Simulation summary

1. PbZn6Pd7F42 (R-3): r2SCAN0 magnetic moment 0.00 μB/formula unit
2. Cs2Ag2MnTe4 (#21): r²SCAN magnetic moment 3.01 μB/formula unit
3. Rb3NpCl7 (Cm): r2SCAN+rVV10 magnetic moment 3.00 μB/formula unit
4. CrCuAs (P-62m): DFT-LDA (remark: not the ground state) magnetic moment 3.81 μB/formula unit
5. LiSb5Te2 (#166): r2SCAN+D4 magnetic moment 0.00 μB/formula unit
6. K2NbSbO6 (#225): r²SCAN magnetic moment 0.00 μB/formula unit
7. ErAlB2O6 (#148): GGA-PBEsol (remark: another spin order may be lower) magnetic moment 3.0 μB/formula unit
8. Na2Mg2Zr8Cd3N4 (#164): r²SCAN magnetic moment 0.00 μB/formula unit
9. FePd (#221): WC (remark: not the ground state) magnetic moment 3.40 μB/formula unit
10. PtCuF4 (#71): HSE (remark: doubtful: the k-mesh, or the interpolation on it, may be too coarse; another spin order may be lower) magnetic moment 0.64 μB/formula unit
11. CaFe2O4-type NaRu2O4: r²SCAN magnetic moment 0.00 μB/formula unit
12. CrIr2Sn (#225): PBEsol+SOC (remark: another spin order may be lower) magnetic moment 3.81 μB/formula unit
13. TbIrPt2Ge4 (#12): r²SCAN (remark: 4f moments left out) magnetic moment 0.00 μB/formula unit
14. MgCdSe4 (#148): r2SCAN+rVV10 magnetic moment 0.00 μB/formula unit
15. NbI2Br (#12): r2SCAN+rVV10 magnetic moment 0.00 μB/formula unit
16. Ca3ReC3 (#176): r²SCAN magnetic moment 0.99 μB/formula unit